Computed values

Within SevenNet-l3i5 (machine-learned potential), monoclinic aluminum tin oxide (Al4SnO8) [#12] is found to have a unit cell volume of 283.3 Å³, a number of formula units Z of 2 and a volume per atom of 10.89 Å³.
Within PW91, Y2InN3 [P-3m1] is found to have a unit cell volume (6 atoms) of 85.51 Å³.
Within DFT-PBE, cubic indium aluminum oxide (InAlO3) [#221] is found to have a conventional cell volume (5 atoms) of 51.34 Å³.
orthorhombic V13Rh3 intermetallic [#38] was studied in DFT-r2SCAN, where its cell volume (Z = 2) equals 422.4 Å³.
Within optB88-vdW, orthorhombic potassium tin phosphide (K2SnP2) [#72] is found to have a unit cell volume of 625.8 Å³ and a number of formula units Z of 4.
Within AM05, Ca2SbI [P3m1] is found to have a unit cell volume (Z = 1) of 152.9 Å³.
hexagonal barium silver carbide (BaAgC8) [#183] was studied in r²SCAN+rVV10, where its cell volume V equals 916.2 Å³, its number of formula units Z equals 6 and its volume per atom equals 15.27 Å³.
orthorhombic Sc6Ru5Sn intermetallic [#71] was studied in DFT-r2SCAN, where its volume of the conventional unit cell equals 411.7 Å³, its number of formula units Z equals 2 and its volume per atom equals 17.15 Å³.
trigonal Ga3InTeSe3 [#156] was studied in PET-OMat-S+D3(BJ) (machine-learned potential), where its unit-cell volume (8 atoms) equals 216.0 Å³.
monoclinic ZrSCl3 [#13] was studied in r²SCAN+rVV10, where its cell volume equals 525.0 Å³ and its number of atoms in the cell equals 20.
Within optB88-vdW, orthorhombic RhSBr [#59] is found to have a conventional cell volume (6 atoms) of 134.8 Å³ and a volume per atom of 22.47 Å³.
Re2Be [I4/mmm] was studied in DFT-PBE, where its unit cell volume equals 76.86 Å³ and its number of formula units Z equals 2.
cubic Zr3Zn intermetallic [#221] was studied in DFT-PBE, where its unit cell volume (4 atoms) equals 82.44 Å³.
Within DFT-r2SCAN, monoclinic Hf6C5N [#12] is found to have a unit cell volume of 296.5 Å³, a number of atoms in the cell of 24 and a volume per atom of 12.35 Å³.
Within DFT-r2SCAN, monoclinic tungsten molybdenum oxide (WMoO6) [#4] is found to have a unit-cell volume of 219.8 Å³ and a number of formula units Z of 2.
Rb2MnF5 [P4/mmm] was studied in r²SCAN+U+rVV10, where its unit cell volume equals 146.6 Å³ and its number of formula units Z equals 1.
orthorhombic strontium calcium mercury fluoride (SrCaHgF6) [#44] was studied in DFT-PBEsol, where its unit cell volume equals 260.3 Å³ and its number of atoms in the cell equals 18.
In2GaAl2As5 [R3m] was studied in DFT-PBEsol, where its cell volume (hexagonal axes) equals 747.5 Å³ and its number of formula units Z equals 3.
tetragonal copper zirconium oxide (Cu2ZrO5) [#140] was studied in DFT-r2SCAN, where its conventional cell volume equals 331.2 Å³ and its number of atoms in the cell equals 32.
In2AlP3 [Imm2] was studied in DFT-HSE06, where its unit-cell volume (12 atoms) equals 285.4 Å³.
Within DFT (LDA), orthorhombic WMoPt2 intermetallic [#65] is found to have a cell volume of 118.2 Å³, a number of formula units Z of 2 and a volume per atom of 14.78 Å³.
rhombohedral titanium lead sulfide (Ti3Pb2S2) [#166] was studied in DFT (LDA), where its unit-cell volume (hexagonal axes, 21 atoms) equals 415.9 Å³ and its volume per atom equals 19.81 Å³.
Within r²SCAN+rVV10, hexagonal GeI2 [#186] is found to have a conventional cell volume (Z = 2) of 213.3 Å³ and a volume per atom of 35.55 Å³.
Within DFT-PBEsol, trigonal Sr3SSe2 [#164] is found to have a conventional cell volume (Z = 1) of 171.8 Å³.